{"formula": "Ag1 Nd1 Zn2", "sg": "Pnma, No. 62", "xc": "DFT (r2SCAN)", "volume of the unit cell (16 atoms) [Å³]": 319.0}
{"formula": "Ge2 V1", "sg": "I4/mmm, No. 139", "xc": "DFT (LDA)", "volume of the unit cell (Z = 2) [Å³]": 83.43}
{"formula": "O5 Ti1 W1", "sg": "Amm2, No. 38", "xc": "DFT-PBEsol", "volume of the unit cell (14 atoms) [Å³]": 181.1}
{"formula": "CaPt2Ge2", "sg": "P4/nmm", "xc": "DFT (r2SCAN)", "volume of the unit cell [Å³]": 377.4, "number of formula units Z": 4, "volume per atom [Å³]": 18.87}
{"formula": "Ge2 Hf1 O8 Si1", "sg": "Immm, No. 71", "xc": "DFT (r2SCAN)", "volume of the unit cell [Å³]": 234.8, "number of formula units Z": 2, "volume per atom [Å³]": 9.784}
{"formula": "In1 N2 Y1", "sg": "Pmn2₁, No. 31", "xc": "DFT (r2SCAN)", "volume of the unit cell [Å³]": 135.2, "number of formula units Z": 2}
{"formula": "La1 Na1 O2", "sg": "C2/c, No. 15", "xc": "DFT (r2SCAN)", "volume of the unit cell (32 atoms) [Å³]": 524.2}
{"formula": "hexagonal Ce₃Al", "xc": "vdW-DF3-opt2", "volume of the unit cell (8 atoms) [Å³]": 199.2}
{"formula": "V2 W1", "sg": "Fd3̄m, No. 227", "xc": "DFT-PBE", "volume of the unit cell (Z = 8) [Å³]": 341.1}
{"formula": "Co1 Ga2 Hf1", "sg": "I4mm, No. 107", "xc": "DFT (r2SCAN)", "volume of the unit cell (80 atoms) [Å³]": 1188, "volume per atom [Å³]": 14.85}
{"formula": "Ba1 Br6 Ca2", "sg": "P3̄1m, No. 162", "xc": "DFT (r2SCAN)", "volume of the unit cell [Å³]": 332.7, "number of atoms in the cell": 9}
{"formula": "Pd2Ir2GeSi", "sg": "P-6m2", "xc": "DFT (r2SCAN)", "volume of the unit cell [Å³]": 84.62, "number of atoms in the cell": 6, "volume per atom [Å³]": 14.10}
{"formula": "K2FeIO6", "sg": "Fm-3m", "xc": "r2SCAN+U", "volume of the unit cell [Å³]": 482.8, "number of atoms in the cell": 40}
{"formula": "Cu2GaAlO4", "sg": "Pmma", "xc": "SG4", "volume of the unit cell (16 atoms) [Å³]": 166.8}
{"formula": "Bi1 In2 Ni6 Sb1", "sg": "Pmm2, No. 25", "xc": "SevenNet-l3i5 (machine-learned potential)", "volume of the unit cell (10 atoms) [Å³]": 162.8}
{"formula": "RaCaScSbO6", "sg": "F-43m", "xc": "hybrid DFT (HSE06)", "volume of the unit cell (Z = 4) [Å³]": 542.3}
{"formula": "bcc Li", "xc": "PET-MAD-S 1.6 (machine-learned potential)", "volume of the unit cell [Å³]": 42.72, "number of atoms in the cell": 2, "volume per atom [Å³]": 21.36}
{"formula": "Ag6Si2O7", "sg": "P2/c", "xc": "DFT (r2SCAN)", "volume of the unit cell (Z = 2) [Å³]": 402.9}
{"formula": "ScCu3", "sg": "I4/mmm", "xc": "DFT (r2SCAN)", "volume of the unit cell [Å³]": 111.0, "number of atoms in the cell": 8}
{"formula": "In2 S1 Se1", "sg": "Pm, No. 6", "xc": "r2SCAN+D3(BJ)", "volume of the unit cell [Å³]": 223.9, "number of formula units Z": 2, "volume per atom [Å³]": 27.99}
{"formula": "SnS2", "sg": "Fd-3m", "xc": "SevenNet-l3i5 (machine-learned potential)", "volume of the unit cell [Å³]": 1171, "number of atoms in the cell": 48}
{"formula": "Sb", "sg": "Fm-3m", "xc": "PET-OMat-S (machine-learned potential)", "volume of the unit cell (4 atoms) [Å³]": 109.6}
{"formula": "TlAlPAs", "sg": "P3m1", "xc": "DFT-PBEsol", "volume of the unit cell [Å³]": 99.50, "number of formula units Z": 1}
{"formula": "O4 V2 Zn1", "sg": "I4₁/amd, No. 141", "xc": "DFT-PBEsol", "volume of the unit cell (Z = 4) [Å³]": 287.1}